Computed values

When fcc Kr (space group Fm-3m) is calculated with r2SCAN + SOC, the SOC-induced split-off energy of the valence band is 0.70 eV, the energy separation of the spin-split valence bands is 0.00 meV, the spin-splitting coefficient αVB is 0.00 eV Å, the conduction-band spin splitting is 0.00 meV and the conduction band spin splitting parameter αc is 0.00 eV Å. When RaSnO3 (space group Pm-3m) is calculated with r2SCAN + SOC, the SOC-induced split-off energy of the valence band is 0.018 eV, the energy separation of the spin-split valence bands is 0.00 meV, the spin-splitting coefficient αVB is 0.00 eV Å, the conduction-band spin splitting is 0.00 meV and the conduction band spin splitting parameter αc is 0.00 eV Å. When lithium thallium indium sulfide (Li2TlInS4) (space group I-4) is calculated with r2SCAN + SOC, the SOC-induced split-off energy of the valence band is 0.073 eV, the energy separation of the spin-split valence bands is 0.00 meV and the conduction-band spin splitting is 0.00 meV. When calcium cadmium arsenide (Ca2CdAs2) (space group Cmc21) is calculated with r2SCAN + SOC, the SOC-induced split-off energy of the valence band is 0.24 eV, the energy separation of the spin-split valence bands is 0.00 meV, the spin-splitting coefficient αVB is 0.15 eV Å and the conduction-band spin splitting is 0.00 meV. When rubidium protactinium sulfide (RbPaS3) (space group Pm-3m) is calculated with r2SCAN + SOC, the SOC-induced split-off energy of the valence band is 0.045 eV, the energy separation of the spin-split valence bands is 0.00 meV, the spin-splitting coefficient αVB is 0.00 eV Å, the conduction-band spin splitting is 0.00 meV and the conduction band spin splitting parameter αc is 0.00 eV Å. We ran r2SCAN + SOC on FrZn4P3 (space group P4/mmm) and found that its SOC-induced split-off energy of the valence band is 0.10 eV, its energy separation of the spin-split valence bands is 0.00 meV, its spin-splitting coefficient αVB is 0.00 eV Å, its conduction-band spin splitting is 0.00 meV and its conduction band spin splitting parameter αc is 0.00 eV Å. We ran r2SCAN + SOC on K4Ca(CN2)3 (space group Im-3m) and found that its SOC-induced split-off energy of the valence band is 0.013 eV, its energy separation of the spin-split valence bands is 0.00 meV, its spin-splitting coefficient αVB is 0.00 eV Å, its conduction-band spin splitting is 0.00 meV and its conduction band spin splitting parameter αc is 0.00 eV Å.